Calculated properties

According to r²SCAN+rVV10, BiAsSe3 (P2_1/m, monoclinic) has a cell volume of 308.1 Å³, a number of atoms in the cell of 10 and a volume per atom of 30.81 Å³. According to OFR2, the scandium aluminum germanide Sc2Al3Ge (R-3m, rhombohedral) has a cell volume (hexagonal axes, Z = 3) of 313.0 Å³ and a volume per atom of 17.39 Å³. At the r²SCAN+rVV10 level, GdAsTe (Pnma) shows a cell volume (Z = 4) of 306.7 Å³. At the vdW-DF3-opt2 level, hexagonal ErSi2 shows a cell volume (Z = 1) of 55.20 Å³ and a volume per atom of 18.40 Å³. At the r2SCAN level, Ca5Zr3Ge7TeO28 (Pm, monoclinic) shows a cell volume (Z = 1) of 482.7 Å³. According to PBEsol, V2MoPd intermetallic (P4/mmm, tetragonal) has a cell volume of 56.04 Å³ and a number of formula units Z of 1. According to PBEsol, the tin zirconium lead oxide SnZrPb2O7 (C2, monoclinic) has a cell volume of 302.8 Å³ and a number of formula units Z of 2. At the PBEsol level, wurtzite GaP (P63mc) shows a cell volume (4 atoms) of 80.26 Å³ and a volume per atom of 20.06 Å³.